Task: estimate the r²SCAN result for the Mg-In compound Mg3In13 [P4/mmm, tetragonal].
Answer: shear modulus G 8.1 GPa, E-modulus 23.0 GPa, ν 0.41, mass per unit volume 6.55 g/cm³, bulk modulus B 44.2 GPa and universal anisotropy factor AU 0.32

Q: What does r²SCAN give for ScCrRh4Al2 [P4/mmm]?
A: The scandium 3d occupation number per atom is 1.8, the normalized first moment of the occupied Sc 3d projected density of states about EF is -3.05 eV, the chromium 3d occupation number per atom is 4.8, the normalized first moment of the occupied Cr 3d projected density of states about EF is -2.10 eV, the rhodium 4d occupation number per atom is 8.4 and the normalized first moment of the occupied Rh 4d projected density of states about EF is -3.04 eV.